First-principles data

Cr1 O6 Sb1 Zn2 [P2$_1$/m]
functional: r2SCAN+U
hole effective density of states (Nv) at 300 K: 1.6e+20 cm^-3
spacing between the uppermost valence band and the next one of like spin: 0.00 eV
separation of the valence-band edges of the two spin channels: 0.93 eV

Pu2SeF4 [R-3m]
functional: DFT (r2SCAN)
hole effective density of states (Nv) at 300 K: 8.5e+19 cm^-3
spacing between the uppermost valence band and the next one of like spin: 0.00 eV
separation of the valence-band edges of the two spin channels: 1.32 eV

Ba2 Br1 Eu1 O3 [P4/nmm]
functional: DFT (r2SCAN)
hole effective density of states (Nv) at 300 K: 1.2e+20 cm^-3
spacing between the uppermost valence band and the next one of like spin: 0.00 eV
separation of the valence-band edges of the two spin channels: 1.11 eV

Gd1 O6 Ra2 Sb1 [Fm$\bar{3}$m]
functional: DFT (r2SCAN)
hole effective density of states (Nv) at 300 K: 1.1e+21 cm^-3
spacing between the uppermost valence band and the next one of like spin: 0.00 eV
separation of the valence-band edges of the two spin channels: 0.00 eV

Cs2 O14 Pu3 Te2 [P$\bar{1}$]
functional: DFT (r2SCAN)
hole effective density of states (Nv) at 300 K: 4e+20 cm^-3
spacing between the uppermost valence band and the next one of like spin: 0.30 eV
separation of the valence-band edges of the two spin channels: 0.35 eV

Mg1 Mo1 O6 Ta1 [P4$_2$nm]
functional: r2SCAN+U
hole effective density of states (Nv) at 300 K: 3.9e+20 cm^-3
spacing between the uppermost valence band and the next one of like spin: 0.10 eV
separation of the valence-band edges of the two spin channels: 0.75 eV

Fe4O3F5 [Imm2]
functional: r2SCAN+U
hole effective density of states (Nv) at 300 K: 1.1e+21 cm^-3
spacing between the uppermost valence band and the next one of like spin: 0.90 eV
separation of the valence-band edges of the two spin channels: 0.96 eV

F10 Fe3 Li5 O2 [P1]
functional: r2SCAN+U
hole effective density of states (Nv) at 300 K: 1.7e+20 cm^-3
spacing between the uppermost valence band and the next one of like spin: 0.88 eV
separation of the valence-band edges of the two spin channels: 0.18 eV

Ba2 F10 Mg2 Mn1 [C2/m]
functional: r2SCAN+U
hole effective density of states (Nv) at 300 K: 6.7e+20 cm^-3
spacing between the uppermost valence band and the next one of like spin: 0.22 eV
separation of the valence-band edges of the two spin channels: 2.66 eV

F6 Mg1 Ta1 [P$\bar{1}$]
functional: DFT (r2SCAN)
hole effective density of states (Nv) at 300 K: 8.3e+20 cm^-3

Cr4 In1 Na1 S8 [F$\bar{4}$3m]
functional: DFT (r2SCAN)
hole effective density of states (Nv) at 300 K: 7.4e+20 cm^-3
spacing between the uppermost valence band and the next one of like spin: 0.00 eV
separation of the valence-band edges of the two spin channels: 0.24 eV

C3 K1 Mn1 N3 [P2$_1$/c]
functional: DFT (r2SCAN)
hole effective density of states (Nv) at 300 K: 3.3e+19 cm^-3
spacing between the uppermost valence band and the next one of like spin: 0.09 eV
separation of the valence-band edges of the two spin channels: 0.79 eV